MACE-MPA-0 (machine-learned potential) predicts that Cu₂Ge₂Zr (I4/mmm) has an arithmetic mean of the Voigt and Reuss shear moduli of 44.92 GPa, a polycrystalline Young's modulus (Hill) of 121.1 GPa, a C11 of 177.4 GPa, a C12 of 118.2 GPa, a C13 of 104.1 GPa and a C33 of 186.8 GPa.
EAM (force field) gives Co2NiPt7Pd2 (I4mm) an arithmetic mean of the Voigt and Reuss shear moduli of 68.11 GPa, a polycrystalline Young's modulus (Hill) of 187.6 GPa, a highest zone-center phonon frequency of the computed cell of 235.9 cm-1, a Poisson's ratio from the Hill-averaged bulk and shear moduli of 0.377, a polycrystalline longitudinal sound velocity of 4.439 km/s and a shear sound speed (polycrystalline) of 1.973 km/s.